Calculated properties

[r²SCAN+rVV10] C₁₀H₉CuN₃O₆PV (P-1, No. 2): Curie Weiss temperature = 0.67 K
[r2SCAN] ZnCrPa₂O₈ (C2/m, No. 12): Curie Weiss temperature = -5.1 K
[r2SCAN] Ti₆CoAs₂ (P-62m, No. 189) (remark: With all its spins parallel, the crystal lies 4.2 meV per spin above this order in r2SCAN, which is far less than in the model. So its spins don't follow the model, and none of these values can be relied on): Curie Weiss temperature = -121 K
[r2SCAN] CrAlB₄ (Immm, No. 71) (remark: With all its spins parallel, the crystal lies 62 meV per spin above this order in r2SCAN, which is far less than in the model. So its spins don't follow the model, and none of these values can be relied on): Curie Weiss temperature = -714 K
[r²SCAN+U+rVV10] KCdVCl₆ (Cc, No. 9): Curie Weiss temperature = -3.1 K
[r²SCAN+rVV10] C₁₆H₃₂CoN₂O₁₆P₄ (P-1, No. 2): Curie Weiss temperature = -0.27 K
[r²SCAN+U] Cs₄CaNi₃F₁₂ (R-3m, No. 166): Curie Weiss temperature = 13 K
[r2SCAN] Zr₃Ti₂Rh₃ (Immm, No. 71): Curie Weiss temperature = 115 K